Formula; Functional; Remark; Result
P42/mnm MgF2(100) on R-3 ZnSnF6(11-20); r2SCAN+rVV10 with HSE06 band edges; -; "valence-band edge of MgF₂ above that of ZnSnF₆ 0.0522 eV; conduction-band edge of MgF₂ above that of ZnSnF₆ 3.36 eV"
R-3m RbHoS2(0001) on R-3c Al2O3(0001); r2SCAN+rVV10 with HSE06 band edges; 4f levels left out; "valence-band edge of RbHoS₂ above that of Al₂O₃ 2.62 eV; conduction-band edge of RbHoS₂ above that of Al₂O₃ -2.42 eV"
NaInSe₂(101̄4) on a CaS(100) substrate; r2SCAN+rVV10 with HSE06 band edges; -; "valence-band edge of NaInSe₂ above that of CaS 0.643 eV; conduction-band edge of NaInSe₂ above that of CaS -0.971 eV"
hexagonal GaN(112̄0) on a cubic ZnS(100) substrate; r2SCAN+rVV10 with HSE06 band edges; -; "valence-band edge of GaN above that of ZnS 0.265 eV; conduction-band edge of GaN above that of ZnS 0.0604 eV"
InGaSb₂(112) [zincblende (110)] on a cubic CdSe(110) substrate, lattice match 2; HSE06 hybrid DFT; not checked against measurements; "valence-band edge of InGaSb₂ above that of CdSe 1.57 eV; conduction-band edge of InGaSb₂ above that of CdSe 0.29 eV"
Fm-3m Cs2PbCl6(100) on P4/mbm KAlF4(001); r2SCAN+rVV10 with HSE06 band edges; -; "valence-band edge of Cs₂PbCl₆ above that of KAlF₄ 1.74 eV; conduction-band edge of Cs₂PbCl₆ above that of KAlF₄ -5.54 eV"
Pnma CuSbS2(001) on Fm-3m RbI(100); r2SCAN+rVV10 with HSE06 band edges; -; "valence-band edge of CuSbS₂ above that of RbI 1.05 eV; conduction-band edge of CuSbS₂ above that of RbI -1.92 eV"
AlInAs₂(001) [zincblende (100)] on a CaGa₄O₇(100) substrate; r2SCAN+rVV10 with HSE06 band edges; -; valence-band edge of AlInAs₂ above that of CaGa₄O₇ 2.30 eV
LaRhO₃(100) on a K₂Se(110) substrate; r2SCAN+rVV10 with HSE06 band edges; -; "valence-band edge of LaRhO₃ above that of K₂Se 0.73 eV; conduction-band edge of LaRhO₃ above that of K₂Se -0.08 eV"
RuSi(100) on a MgSe₂(100) substrate; r2SCAN+rVV10 with HSE06 band edges; -; "valence-band edge of RuSi above that of MgSe₂ 1.09 eV; conduction-band edge of RuSi above that of MgSe₂ -0.88 eV"
Ge(110) on a Ga₂Se₃(010) substrate; r2SCAN+rVV10 with HSE06 band edges; -; "valence-band edge of Ge above that of Ga₂Se₃ 1.72 eV; conduction-band edge of Ge above that of Ga₂Se₃ 0.335 eV"
MgSiAs₂(001) on a Si(100) substrate, lattice match 3; r2SCAN+rVV10 with HSE06 band edges; this method missed its lab check; "valence-band edge of MgSiAs₂ above that of Si -0.50 eV; conduction-band edge of MgSiAs₂ above that of Si 0.14 eV"